Calculated properties

compound & symmetry & system & theory & remark & result \\
\hline
YScZn4 & P6/mmm & - & r2SCAN meta-GGA & - & C11 183 GPa; C12 43.1 GPa; C13 41.7 GPa; C33 124 GPa; C44 47.9 GPa \\
C28H18Eu2N4O16S2 & P-1, triclinic & - & r²SCAN+rVV10 & - & formation energy from the elements -0.6 eV/atom \\
NO3Br & P212121 & - & r²SCAN+rVV10 & - & phonon cutoff frequency 1620 1/cm; highest long-wavelength LO phonon frequency ω_LO 1608 1/cm; DOS-weighted average phonon frequency ω_av 493 1/cm; θ_D (from mean phonon frequency) 946 K; largest phonon band gap 284 1/cm; vibrational zero-point energy 91.7 meV/atom \\
CoGeTe & Pbca, orthorhombic & cobalt-site vacancy (V_Co) & r²SCAN with HSE06 band edges & - & zero-phonon line energy E_ZPL for capture of an electron by the defect with charge +1 0.49 eV; Franck-Condon shift d_FC for capture of an electron by a center of charge +1 0.05 eV; emission peak energy for radiative electron capture in charge state +1 0.44 eV; PL FWHM (300 K, electron capture, initial charge +1) 0.11 eV \\
ZrSnO4 & P2/m, monoclinic & temperature: 300, grain: 20 & Boltzmann equation in PET-MAD, on a structure that the potential relaxed and DFT didn't & - & coherence (tunnelling) conductivity normalised to total κ_L at 300 K (BTE, MLIP force constants) 3.74 %; τ_4ph⁻¹/τ_tot⁻¹ for heat-carrying phonons at T = 300 K (machine-learned potential, Boltzmann equation) 4.7 %; phonon mean free path at which the normalized cumulative κ_L reaches 0.5 (BTE with an MLFF, T = 300 K) 43.0 nm; κ_lat (a axis, 300 K, MLIP-BTE) 15.97 W/m-K; lattice thermal conductivity along the b axis at 300 K from the Boltzmann transport equation with a machine-learning potential 22.88 W/m-K; phonon thermal conductivity along the c axis at 300 K from the BTE with an ML potential 18.34 W/m-K \\
beta-YF3-type GdF3 & - & - & r2SCAN meta-GGA & - & B/G 2.30; P-wave velocity V_P 5.30 km/s; v_t 2.78 km/s; v_m 3.11 km/s; Debye temperature T_D 398 K; glass limit of κ_lat 1.1 W/m-K \\
C17H19N & P-1, triclinic & - & r²SCAN+rVV10 shifted to the HSE06 gap & - & optical absorption edge at 1 μm⁻¹ (direct transitions only) 4.97 eV; calculated onset energy in excess of the band gap E_g 0.24 eV; optical absorption edge at 10 μm⁻¹ (direct transitions only) 5.66 eV; α at 589 nm (direct transitions only) 0.00 per μm; theoretical maximum power conversion efficiency of a 0.5 μm thick solar cell from direct absorption 0.0 % \\
antifluorite Na2S & Fm-3m & Ca on Na's site & HSE06 hybrid DFT & - & (+/0) level relative to the valence band maximum 3.42 eV; (+/0) level's depth below the conduction band minimum 0.11 eV \\
LaRh2SbAs & P4/nmm, tetragonal & - & r2SCAN meta-GGA & - & V_zz at the La nucleus -2.15 ×10²¹ V/m²; La-site field-gradient asymmetry parameter 0.00; La quadrupolar coupling magnitude 10.7 MHz; highest ν_NQR(La) 2.30 MHz; V_zz at the Sb nucleus -1.17 ×10²¹ V/m²; Sb-site field-gradient asymmetry parameter 0.00 \\
Hf2VB2 & P4/mbm, tetragonal & - & r2SCAN meta-GGA & - & modulus of elasticity in shear 147 GPa; E 350 GPa; Poisson ratio 0.19; density 10.8 g/cc; bulk modulus 186 GPa; universal elastic anisotropy index 0.15 \\
Pd7GaTe2 & I4/mmm, tetragonal & - & r2SCAN meta-GGA & - & N(E_F) 0.46 per eV per atom \\
GeSi2As4 & I-42m & - & r2SCAN meta-GGA & - & E above hull 70 meV/atom; cohesive energy (E_coh) 3.56 eV/atom; density 4.55 g/cc \\
K3Na2AuO2Te & P-4m2, tetragonal & -1% biaxial strain parallel to (001) & r2SCAN meta-GGA & - & V/N 26 Å3/atom \\
CsNa4Cu3F12 & Im-3, cubic & - & r2SCAN meta-GGA & - & magnetization M 0.1 μ_B/atom \\
Na2CaMgBi2 & Pmc21, orthorhombic & - & r²SCAN+rVV10 & - & V_zz at the Ca nucleus 0.85 ×10²¹ V/m²; Ca-site field-gradient asymmetry parameter 0.30; Ca quadrupolar coupling magnitude 0.838 MHz; highest ν_NQR(Ca) 0.178 MHz; V_zz at the Mg nucleus 0.83 ×10²¹ V/m²; Mg-site field-gradient asymmetry parameter 0.90 \\
double perovskite Sr2SmBiO6 & - & - & r2SCAN meta-GGA & - & V/N 15 Å3/atom \\
CaPt2InSi & P4/nmm, tetragonal & - & r2SCAN meta-GGA & - & calcium 3d density of states at the Fermi energy per eV per calcium atom 0.41; platinum 5d density of states at the Fermi energy per eV per platinum atom 0.32; indium 5s density of states at the Fermi energy per eV per indium atom 0.061; indium 5p density of states at the Fermi energy per eV per indium atom 0.62; silicon 3p density of states at the Fermi energy per eV per silicon atom 0.44 \\
KNaOsO4 & I-4 & - & MACE-MPA-0 (machine-learned potential) & doubtful: it relaxed to a cell whose proportions differ from the given one's by over 8% & V/N 21 Å3/atom \\
Mg4Te3Se & R3m & electrons & r²SCAN+SOC & - & peak relaxation-time-normalized power factor at 600 K 11 ×10¹⁰ W/(m K² s); peak relaxation-time-normalized power factor at 900 K 24 ×10¹⁰ W/(m K² s) \\
cubic NbN(100) on top of orthorhombic AlGaN2(010) [wurtzite (10-10)] & - & - & r²SCAN+rVV10 with HSE06 band edges & this method failed a lab check: a barrier's change between two metals on one substrate & Schottky barrier height for electrons 2.01 eV; Schottky barrier height for holes 2.38 eV \\
K3Ce2AcSe6 & C2/m, monoclinic & - & r²SCAN+rVV10 & - & first-neighbor distance r(Ce–Se) 3.00 Å; first-neighbor distance r(Ac–Se) 3.10 Å; first-neighbor distance r(K–Se) 3.28 Å \\
Tl3Sc2SbS6 & C2/m & - & r2SCAN meta-GGA & - & modulus of elasticity in shear 29.7 GPa; E 75.1 GPa; Poisson ratio 0.26; density 5.82 g/cc; bulk modulus 53.1 GPa; universal elastic anisotropy index 0.70 \\
CsUO3F & P21/m & - & r2SCAN meta-GGA & - & effective electron mass in the b direction 6.3 m0 \\
Mg2ZrS4 & P4122 & - & r2SCAN meta-GGA & - & modulus of elasticity in shear 26.7 GPa; E 71.3 GPa; Poisson ratio 0.33; density 2.93 g/cc; bulk modulus 71.0 GPa; universal elastic anisotropy index 0.95 \\